{"formula": "ZrTaSe4", "sg": "C2/m", "xc": "r²SCAN+rVV10", "modulus of the tantalum nuclear quadrupole coupling e²Qq/h [MHz]": 1108, "highest ν_NQR(Ta) [MHz]": 233}
{"formula": "RbCeCu2P2", "sg": "P-3m1", "xc": "r2SCAN meta-GGA", "modulus of the copper nuclear quadrupole coupling e²Qq/h [MHz]": 55.4, "highest ν_NQR(Cu) [MHz]": 27.7, "main component V_zz of the EFG tensor at P [×10²¹ V/m²]": -1.92, "η of the EFG at P": 0.00}
{"formula": "Na2BiMoF8", "sg": "P2/m", "xc": "r²SCAN+U", "modulus of the bismuth nuclear quadrupole coupling e²Qq/h [MHz]": 205, "highest ν_NQR(Bi) [MHz]": 34.1, "main component V_zz of the EFG tensor at Mo [×10²¹ V/m²]": -9.05, "η of the EFG at Mo": 0.39, "modulus of the molybdenum nuclear quadrupole coupling e²Qq/h [MHz]": 4.81, "highest ν_NQR(Mo) [MHz]": 1.40}
{"formula": "VMn2Pd5", "sg": "Pbam", "xc": "r2SCAN meta-GGA", "modulus of the manganese nuclear quadrupole coupling e²Qq/h [MHz]": 5.84, "highest ν_NQR(Mn) [MHz]": 1.70}
{"formula": "Sr2Ir5Ga4", "sg": "Fmmm", "xc": "r2SCAN meta-GGA", "modulus of the gallium nuclear quadrupole coupling e²Qq/h [MHz]": 45.6, "highest ν_NQR(Ga) [MHz]": 24.6}
{"formula": "Cu(O2)F", "sg": "C2221", "xc": "r²SCAN+rVV10", "modulus of the oxygen nuclear quadrupole coupling e²Qq/h [MHz]": 12.8, "highest ν_NQR(O) [MHz]": 3.61, "main component V_zz of the EFG tensor at F [×10²¹ V/m²]": 13.7, "η of the EFG at F": 0.45}
{"formula": "ScCo2ZnGe2", "sg": "P-3m1", "xc": "r2SCAN meta-GGA", "modulus of the cobalt nuclear quadrupole coupling e²Qq/h [MHz]": 27.2, "highest ν_NQR(Co) [MHz]": 5.83, "main component V_zz of the EFG tensor at Zn [×10²¹ V/m²]": 5.27, "η of the EFG at Zn": 0.06, "modulus of the zinc nuclear quadrupole coupling e²Qq/h [MHz]": 15.5, "highest ν_NQR(Zn) [MHz]": 4.66}
{"formula": "KLiPuBr5", "sg": "C2/c", "xc": "r²SCAN+U", "modulus of the lithium nuclear quadrupole coupling e²Qq/h [MHz]": 0.023, "highest ν_NQR(Li) [MHz]": 0.012}